Crystal, Space group, Method, Remark, Result
Fe2PbSi, No. 123, DFT (r2SCAN), another spin order may be lower, total magnetic moment per formula unit 4.27 μ_B
KTmZrSe4, No. 2, r²SCAN+rVV10, 4f moments left out, net magnetisation 0.00 μB per formula unit
KPt2N, No. 123, DFT (r2SCAN), -, net magnetic moment 0.00 μB/formula unit
MoSi3C4, P-43m, DFT (PBE), not the ground state; doubtful, magnetic moment per formula unit 1.68 μB
CeAgSb2, No. 129, DFT (PBEsol), other calculations of this phase find no net moment, magnetic moment 0.52 μB/formula unit
Al3Bi2Te, No. 139, r²SCAN+rVV10, -, magnetic moment 0.00 μB per formula unit
SrCa3Hf4O12, No. 6, DFT (r2SCAN), -, total spin moment 0.00 μB/formula unit
RbAlSiO4, Pna21, DFT (r2SCAN), -, total spin moment per formula unit 0.00 μB